Computed values

r2SCAN+rVV10 gives Ti2CoCu (space group P4/mmm) (remark: doubtful) a total spin moment of 0.04 μB/formula unit.